| Crystal | Symmetry | Method | Result |
|---|---|---|---|
| Zr₂PdPt | Amm2 | DFT-r2SCAN | volume of the conventional unit cell 152.6 Å³; number of atoms in the cell 8 |
| NaCaMnV₂(PO₄)₃ | C2/c | r2SCAN+U | volume of the conventional unit cell 913.6 Å³; number of atoms in the cell 80; volume per atom 11.42 Å³ |
| Au₆Si₂O₇ | P2/c | DFT-r2SCAN | volume of the conventional unit cell 425.9 Å³; number of atoms in the cell 30 |
| TaOs2In | Fm-3m | DFT-PBEsol | volume of the conventional unit cell 255.5 Å³; number of formula units Z 4 |